Q: What does r²SCAN give for Cu2AgAu2Al2 (C2/m)?
A: The unit-cell volume is 208.0 Å³ and the number of atoms in the cell is 14.

Q: What does SCAN give for rocksalt InN (Fm-3m)?
A: The conventional cell volume (Z = 4) is 100.0 Å³.

Q: What does GGA-PBEsol give for Co2PdPtNi5 (P1) (remark: doubtful: it relaxed to a cell whose proportions differ from the given one's by over 8%)?
A: The cell volume V is 103.5 Å³ and the number of atoms in the cell is 9.

Q: What does PET-OMAD-S (machine-learned potential) give for RbBaHgAs (F-43m)?
A: The cell volume (Z = 4) is 517.5 Å³ and the volume per atom is 32.34 Å³.

Task: estimate the PET-OMAD-S (machine-learned potential) result for NiAu2O4 (I4_1/a).
Answer: unit-cell volume (Z = 4) 324.5 Å³

Task: estimate the HSE06+D3 result for skippenite (Bi2Se2Te) (R-3m).
Answer: conventional cell volume (hexagonal axes, Z = 3) 463.7 Å³

Q: What does r²SCAN give for Sc6GaSb2 (P-62m)?
A: The volume of the conventional unit cell (Z = 1) is 206.0 Å³ and the volume per atom is 22.89 Å³.

Task: estimate the r2SCAN+rVV10 result for SrAg (Pnma).
Answer: volume of the conventional unit cell 494.4 Å³ and number of atoms in the cell 16